Simulation summary

Sr2GeAsP (P21/m) | r²SCAN+rVV10 | reflectance at 450 nm 31 % | reflectance at 550 nm 35 % | reflectance at 633 nm 38 % | reflectance at 650 nm 39 %
La$_3$Pd$_4$Au$_2$ (C2/m) | r2SCAN (remark: metallic, and in good metals electrons carry most of the heat) | B/G 6.08 | longitudinal sound velocity 3.23 km s⁻¹ | S-wave velocity V$_S$ 1.19 km s⁻¹ | average sound velocity 1.35 km s⁻¹ | Θ$_D$ 141 K | minimum phonon thermal conductivity 0.39 W/mK
Ce$_5$Sb$_3$ (P6$_3$/mcm) | r²SCAN+rVV10 | net spin magnetic moment including spin–orbit interaction 3.95 μB per formula unit
KCu$_3$Se$_2$ (C2/m), n-type carriers | r²SCAN+SOC (remark: The undoped crystal's own electrons and holes change the coefficient by 10 μV/K or more up to 10¹⁸ per cm³ at 600 K and up to 10¹⁹ at 900 K, and the second set's often at heavier doping and lower temperature too. Those values hang on the gap, and on giving electrons and holes the same relaxation time. r2SCAN usually makes a gap too narrow. HSE06 gives these bands a gap of 1.02 eV) | maximum power factor divided by relaxation time at 300 K 1.7 ×10¹⁰ W/(m K² s) | maximum power factor divided by relaxation time at 600 K 5.3 ×10¹⁰ W/(m K² s) | maximum power factor divided by relaxation time at 900 K 10 ×10¹⁰ W/(m K² s)
Ba$_3$ZnSi$_3$ (Imm2) | r2SCAN | average Bader charge of Ba 1.16 e | average Bader charge of Zn -0.20 e | average Bader charge of Si -1.10 e
KHf$_4$Si$_6$Te$_2$ (Cmmm) | r²SCAN+rVV10 | enthalpy of formation -0.7 eV atom⁻¹
ZrPd (Cmcm), (110) face | r2SCAN | specific surface energy 1.8 J/m2
Sr$_6$CaZr(BO$_3$)$_6$ (R$\bar{3}$), $\mathrm{Be_{B}}$ | r²SCAN with HSE06 band edges | (1+/0) level relative to the valence band maximum 1.30 eV | (1+/0) level's depth below the conduction band minimum 4.78 eV | (0/1−) level relative to the valence band maximum 1.42 eV | (0/1−) level's depth below the conduction band minimum 4.66 eV
V$_6$MnGa (Pm$\bar{3}$) | r²SCAN, at 300 K with vibrations | V(300 K) from r2SCAN with phonon contributions 13.30 Å³/atom
Mg2VO3 (Immm) | r2SCAN | enthalpy of formation -2.7 eV atom⁻¹
Y$_x$Sr$_{1-x}$Ge (x = 0.733) (Cmcm), configurationally random alloy | r2SCAN | mean atomic volume 24 Å³/atom
delta-alumina trihydrate | r2SCAN | average Bader charge of Al 2.60 e | average Bader charge of O -1.48 e | average Bader charge of H 0.62 e